At the RPBE level, CoCu [P4/mmm] shows a unit cell volume of 23.79 Å³, a number of formula units Z of 1 and a volume per atom of 11.89 Å³.
At the r2SCAN+rVV10 level, Zn2GeSiAs4 [I-4] shows a unit cell volume (16 atoms) of 348.0 Å³ and a volume per atom of 21.75 Å³.
At the DFT-r2SCAN level, MoCo$_3$ [I4/mmm, #139] (remark: doubtful) shows a unit cell volume of 91.78 Å³ and a number of formula units Z of 2.
According to DFT-r2SCAN, Ba3Zn2In2Sn4 [P-3m1] has a unit cell volume (Z = 1) of 357.7 Å³ and a volume per atom of 32.52 Å³.
According to DFT (LDA), YAuP$_2$ [I$\bar{4}$m2, #119] has a unit cell volume (Z = 2) of 152.0 Å³.
According to r2SCAN+U, KMn$_3$O$_6$ [C2/c, #15] has a unit cell volume (Z = 8) of 1134 Å³.
According to TPSS, Pb$_2$SnCd$_2$Te$_5$ [R3m, #160] has a unit cell volume (hexagonal axes) of 950.2 Å³ and a number of atoms in the cell of 30.
At the vdW-DF-cx level, SrMg3SiN4 [I41/a] shows a unit cell volume of 1809 Å³, a number of atoms in the cell of 144 and a volume per atom of 12.56 Å³.